Computed values

[r2SCAN meta-GGA] Mg₄Zr₃ in I4/mmm: shear modulus = 34 GPa, Young's modulus = 85 GPa
[r2SCAN meta-GGA] AuGaCr₄S₈ in F-43m: shear modulus = 40.0 GPa, Young's modulus = 105 GPa, Poisson ratio = 0.32, density = 4.75 g/cm³, hydrostatic bulk modulus = 95.8 GPa, universal anisotropy index = 0.10
[r2SCAN meta-GGA] La₂Ni₃Ir in R-3m: shear modulus = 35.1 GPa, Young's modulus = 96.5 GPa, Poisson ratio = 0.38, density = 10.6 g/cm³, hydrostatic bulk modulus = 129 GPa, universal anisotropy index = 0.22
[r2SCAN meta-GGA] Zr₆C₃ON₂ in C2/m: shear modulus = 164 GPa, Young's modulus = 400 GPa, Poisson ratio = 0.22, density = 6.89 g/cm³, hydrostatic bulk modulus = 236 GPa, universal anisotropy index = 0.06